Calculated properties

sodium tetrachlorogallate (NaGaCl4) in P2$_1$2$_1$2$_1$ by r²SCAN+rVV10 -> isochoric heat capacity (50 K) 57.6 J/(mol K), isochoric heat capacity (100 K) 97.8 J/(mol K), isochoric heat capacity (200 K) 129.0 J/(mol K), isochoric heat capacity (298 K) 139.2 J/(mol K), isochoric heat capacity (600 K) 147.0 J/(mol K), isochoric heat capacity (1000 K) 148.8 J/(mol K)
LiEuVF$_6$ in C2/c by r²SCAN+U -> energy above hull 36 meV/atom, states at Fermi level 0.69 per eV per atom, unenhanced Sommerfeld coefficient 14.58 mJ/(mol K²), density 4.50 g/cm³
ZnMnSnO$_4$ in P4$_1$22 by r²SCAN, quasi-harmonic to first order, at constant pressure, with the electrons' part, if any -> heat capacity at constant pressure at 300 K by r2SCAN 140.0 J/(mol K)
VMoN in P31m, cell parameters taken from TiMoN by PBEsol+DMFT -> electronic heat capacity coefficient γ 8.172 mJ/(mol K²)
Ba$_4$AgTi$_3$O$_{12}$ in Im$\bar{3}$m by DFT-r2SCAN -> energy above hull 66 meV/atom, cohesive energy 5.79 eV/atom, states at Fermi level 0.17 per eV per atom, unenhanced Sommerfeld coefficient 7.8 mJ/(mol K²), density 6.31 g/cm³
SrPtGe in P2$_1$3 by r²SCAN+rVV10, harmonic, at constant volume -> harmonic heat capacity at 298 K by r2SCAN 71.7 J/(mol K)
CaMnHf2Se6 in C2/m by PET-OMat, harmonic, on a structure that the potential relaxed and DFT didn't -> ratio of the lowest phonon gap's upper edge to its lower (1 if there is no gap) by a learned potential 1, zero-point energy by a learned potential 23.4 meV per atom, vibrational entropy at 298 K by a learned potential 408 J/(mol K)
amorphous Ta65Ni35 by DFT-r2SCAN (remark: a learned potential made the glass) -> states at Fermi level 0.84 per eV per atom, bare Sommerfeld coefficient 2.4 ×10⁻⁴ k_B/K per atom
Rh4CoNi4 in I4/mmm by PBEsol+DMFT -> electronic heat capacity coefficient γ 82.719 mJ/(mol K²)
Li$_3$ScPd$_4$ in Im$\bar{3}$m by DFT-PBEsol -> mean linear thermal expansion coefficient at 300 K 16.31 10⁻⁶/K, mean Grüneisen parameter at 300 K 1.792, heat capacity at constant pressure at 300 K 182.72 J/(mol K), entropy at 298.15 K 239.84 J/(mol K)
VIr$_2$ in I4$_1$/amd by PBEsol+DMFT -> electronic heat capacity coefficient γ 9.489 mJ/(mol K²)
CaNiRh in Imma by DFT-r2SCAN -> energy above hull 12 meV/atom, cohesive energy 4.39 eV/atom, states at Fermi level 0.60 per eV per atom, unenhanced Sommerfeld coefficient 4.23 mJ/(mol K²), density 6.86 g/cm³